Computed values

RbAmW2O8 (space group C2/c) / DFT (r2SCAN) / minimum tungsten–oxygen bond distance d_min 1.78 Å / minimum americium–oxygen bond distance d_min 2.36 Å / minimum rubidium–oxygen bond distance d_min 2.92 Å
W2CrAl (space group Immm) / DFT (r2SCAN) / minimum tungsten–chromium bond distance d_min 2.61 Å / minimum chromium–aluminum bond distance d_min 2.67 Å
Pt2AlSn4 (space group R-3m) / DFT (r2SCAN) / minimum platinum–aluminum bond distance d_min 2.51 Å / minimum platinum–tin bond distance d_min 2.75 Å
WPd6Pt2 (space group C2/m) / DFT (r2SCAN) / minimum palladium–platinum bond distance d_min 2.69 Å / minimum tungsten–palladium bond distance d_min 2.72 Å / minimum tungsten–platinum bond distance d_min 2.72 Å / minimum Pd–Pd interatomic distance 2.73 Å
V2CrRh9 (space group P4/mmm) / DFT (r2SCAN) / minimum vanadium–rhodium bond distance d_min 2.64 Å / minimum Rh–Rh interatomic distance 2.66 Å / minimum chromium–rhodium bond distance d_min 2.67 Å
Sr2NiPtZn6 (space group Fm-3m) / DFT (r2SCAN) / minimum nickel–zinc bond distance d_min 2.28 Å / minimum platinum–zinc bond distance d_min 2.44 Å / minimum strontium–zinc bond distance d_min 3.34 Å
MgHf2S4 (space group C2/m) / DFT (r2SCAN) / minimum hafnium–sulfur bond distance d_min 2.53 Å / minimum magnesium–sulfur bond distance d_min 2.57 Å
Sc5GeSb2 (space group Pnma) / DFT (r2SCAN) / minimum scandium–germanium bond distance d_min 2.70 Å / minimum scandium–antimony bond distance d_min 2.94 Å
Mn(VO)2(PO4)2 (space group P21/c) / r2SCAN+U / minimum phosphorus–oxygen bond distance d_min 1.52 Å / minimum vanadium–oxygen bond distance d_min 1.66 Å / minimum manganese–oxygen bond distance d_min 2.11 Å
V3OI7 (space group P3m1) / r2SCAN+U+rVV10 / minimum vanadium–oxygen bond distance d_min 1.97 Å / minimum vanadium–iodine bond distance d_min 2.74 Å
BaPdPtSn2 (space group I-4m2) / DFT (r2SCAN) / minimum palladium–tin bond distance d_min 2.67 Å / minimum platinum–tin bond distance d_min 2.67 Å / minimum barium–palladium bond distance d_min 3.66 Å
RbHfH2Cl8 (space group P-1) / r2SCAN+rVV10 / minimum hydrogen–chlorine bond distance d_min 1.31 Å / minimum hafnium–chlorine bond distance d_min 2.41 Å / minimum rubidium–chlorine bond distance d_min 3.28 Å
CeZr2MoO8 (space group Cmmm) / r2SCAN+U / minimum molybdenum–oxygen bond distance d_min 2.05 Å / minimum zirconium–oxygen bond distance d_min 2.08 Å / minimum cerium–oxygen bond distance d_min 2.20 Å
Ba3CrTi2O9 (space group C2/m) / r2SCAN+U / minimum chromium–oxygen bond distance d_min 1.93 Å / minimum titanium–oxygen bond distance d_min 1.94 Å / minimum barium–oxygen bond distance d_min 2.78 Å
YZrTe3 (space group C2/m) / r2SCAN+rVV10 / minimum zirconium–tellurium bond distance d_min 2.90 Å / minimum yttrium–tellurium bond distance d_min 3.01 Å
KAsH2 (space group Pmmn) / DFT (r2SCAN) / minimum arsenic–hydrogen bond distance d_min 1.52 Å / minimum potassium–hydrogen bond distance d_min 2.87 Å